Simulation summary

Q: What does SevenNet-0 (machine-learned potential) give for YCo₃B₂ [P6/mmm]?
A: The unit cell volume (Z = 1) is 65.71 Å³.